Q: What does r2SCAN+rVV10 give for amorphous In65W18Ge11Si6 oxide (remark: a learned potential made the glass)?
A: The S_vib(300 K) is 2.59 k_B per atom and the zero-point energy per atom is 69.0 meV/atom.

Task: estimate the r2SCAN meta-GGA result for a-Zr0.8Co0.2 (remark: a learned potential made the glass).
Answer: S_vib(300 K) 4.69 k_B per atom and zero-point energy per atom 24.9 meV/atom

Task: estimate the r2SCAN meta-GGA result for a-Fe70B17Si13 (remark: a learned potential made the glass).
Answer: S_vib(300 K) 2.96 k_B per atom and zero-point energy per atom 49.7 meV/atom

Task: estimate the r2SCAN+rVV10 result for amorphous Si4O5N2 (remark: a learned potential made the glass; the cells have voids).
Answer: S_vib(300 K) 1.50 k_B per atom and zero-point energy per atom 107 meV/atom

Task: estimate the r2SCAN meta-GGA result for a-Ni50B28W22 (remark: a learned potential made the glass).
Answer: S_vib(300 K) 3.08 k_B per atom and zero-point energy per atom 50.9 meV/atom

Q: What does r2SCAN+rVV10 give for a-Te62Ge28Se10 (remark: a learned potential made the glass)?
A: The S_vib(300 K) is 5.63 k_B per atom and the zero-point energy per atom is 21.0 meV/atom.

Task: estimate the r2SCAN+rVV10 result for amorphous Al74Hf16Lu10 oxide (remark: a learned potential made the glass).
Answer: S_vib(300 K) 1.86 k_B per atom and zero-point energy per atom 83.7 meV/atom

Q: What does r2SCAN meta-GGA give for amorphous Zr57Ir26Ta17 (remark: a learned potential made the glass)?
A: The S_vib(300 K) is 4.83 k_B per atom and the zero-point energy per atom is 23.8 meV/atom.

Q: What does r2SCAN+rVV10 give for a-Zr0.94Hf0.06O2 (remark: a learned potential made the glass)?
A: The S_vib(300 K) is 2.26 k_B per atom and the zero-point energy per atom is 68.2 meV/atom.

Q: What does r2SCAN+rVV10 give for a-Ge29Ga28Te26Se17 (remark: a learned potential made the glass)?
A: The S_vib(300 K) is 4.79 k_B per atom and the zero-point energy per atom is 26.3 meV/atom.

Task: estimate the r2SCAN+rVV10 result for a-Ge48S47Se5 (remark: a learned potential made the glass).
Answer: S_vib(300 K) 4.03 k_B per atom and zero-point energy per atom 35.7 meV/atom

Task: estimate the r2SCAN+rVV10 result for a-Si0.47N0.25H0.19C0.09 (ρ = 2.020 g/cm³) (remark: a learned potential made the glass).
Answer: S_vib(300 K) 1.44 k_B per atom and zero-point energy per atom 122 meV/atom

Task: estimate the r2SCAN+rVV10 result for amorphous Ga36Sn24In20Zn20 oxide (remark: a learned potential made the glass).
Answer: S_vib(300 K) 2.50 k_B per atom and zero-point energy per atom 66.1 meV/atom

Q: What does r2SCAN+rVV10 give for amorphous Hf50Lu39Si11 oxynitride with 13% N (remark: a learned potential made the glass)?
A: The S_vib(300 K) is 2.54 k_B per atom and the zero-point energy per atom is 68.0 meV/atom.

Task: estimate the r2SCAN+rVV10 result for a-SnO2-GeO2-WO3 (28 mol% GeO2 and 20 mol% WO3, balance SnO2) (remark: a learned potential made the glass).
Answer: S_vib(300 K) 2.37 k_B per atom and zero-point energy per atom 73.6 meV/atom

Q: What does r2SCAN+rVV10 give for a-Sb48Te29Se23 (remark: a learned potential made the glass)?
A: The S_vib(300 K) is 5.81 k_B per atom and the zero-point energy per atom is 18.6 meV/atom.

Q: What does r2SCAN+rVV10 give for a-Al2O3-SiO2-Y2O3-P2O5 (23.1 mol% Al2O3, 20 mol% Y2O3 and 10.8 mol% P2O5, balance SiO2) (remark: a learned potential made the glass)?
A: The S_vib(300 K) is 1.90 k_B per atom and the zero-point energy per atom is 91.1 meV/atom.

Task: estimate the r2SCAN+rVV10 result for a-Te51As27Ge22 (remark: a learned potential made the glass).
Answer: S_vib(300 K) 5.38 k_B per atom and zero-point energy per atom 22.4 meV/atom

Task: estimate the r2SCAN+rVV10 result for a-Sb57Se38Ga5 (remark: a learned potential made the glass).
Answer: S_vib(300 K) 5.46 k_B per atom and zero-point energy per atom 21.2 meV/atom

Task: estimate the r2SCAN+rVV10 result for amorphous B57Mg19Al18Si6 oxide (remark: a learned potential made the glass).
Answer: S_vib(300 K) 1.61 k_B per atom and zero-point energy per atom 112 meV/atom

Q: What does r2SCAN+rVV10 give for a-Si56C31H7O6 (ρ = 2.171 g/cm³) (remark: a learned potential made the glass)?
A: The S_vib(300 K) is 1.59 k_B per atom and the zero-point energy per atom is 96.9 meV/atom.

Q: What does r2SCAN+rVV10 give for a-SiO2-GeO2-Al2O3 (26.7 mol% GeO2 and 11.1 mol% Al2O3, balance SiO2) (remark: a learned potential made the glass)?
A: The S_vib(300 K) is 1.89 k_B per atom and the zero-point energy per atom is 95.3 meV/atom.

Task: estimate the r2SCAN+rVV10 result for a-Te42Ge24Se24As10 (remark: a learned potential made the glass).
Answer: S_vib(300 K) 5.35 k_B per atom and zero-point energy per atom 23.3 meV/atom

Task: estimate the r2SCAN+rVV10 result for amorphous Ta2O5/La2O3-doped ZrO2 (12.3 mol% Ta2O5 and 10.4 mol% La2O3) (remark: a learned potential made the glass).
Answer: S_vib(300 K) 2.41 k_B per atom and zero-point energy per atom 66.7 meV/atom

Task: estimate the r2SCAN+rVV10 result for a-HfO2-ZrO2-Al2O3 (29.8 mol% ZrO2 and 6.4 mol% Al2O3, balance HfO2) (remark: a learned potential made the glass).
Answer: S_vib(300 K) 2.32 k_B per atom and zero-point energy per atom 69.9 meV/atom

Q: What does r2SCAN+rVV10 give for amorphous Ge32Sb27Se41 (remark: a learned potential made the glass)?
A: The S_vib(300 K) is 5.04 k_B per atom and the zero-point energy per atom is 24.6 meV/atom.

Q: What does r2SCAN+rVV10 give for a-SiYAlMgOxNy (Si:Y:Al:Mg = 73:11:10:6, O:N = 80:20) (remark: a learned potential made the glass)?
A: The S_vib(300 K) is 1.67 k_B per atom and the zero-point energy per atom is 98.8 meV/atom.

Task: estimate the r2SCAN+rVV10 result for a-SiO2-B2O3-Al2O3 (30 mol% B2O3 and 3.3 mol% Al2O3, balance SiO2) (remark: a learned potential made the glass; the cells have voids).
Answer: S_vib(300 K) 1.66 k_B per atom and zero-point energy per atom 115 meV/atom

Q: What does r2SCAN+rVV10 give for amorphous La35Sc26Ti23Zr16 oxide (remark: a learned potential made the glass)?
A: The S_vib(300 K) is 2.47 k_B per atom and the zero-point energy per atom is 64.1 meV/atom.

Q: What does r2SCAN meta-GGA give for a-Cu55B16Zr16Co13 (remark: a learned potential made the glass)?
A: The S_vib(300 K) is 3.62 k_B per atom and the zero-point energy per atom is 41.1 meV/atom.

Task: estimate the r2SCAN meta-GGA result for a-Co78Hf14Nb8 (remark: a learned potential made the glass).
Answer: S_vib(300 K) 3.94 k_B per atom and zero-point energy per atom 32.5 meV/atom

Q: What does r2SCAN+rVV10 give for a-C0.65H0.35 (ρ = 1.858 g/cm³) (remark: a learned potential made the glass)?
A: The S_vib(300 K) is 0.653 k_B per atom and the zero-point energy per atom is 216 meV/atom.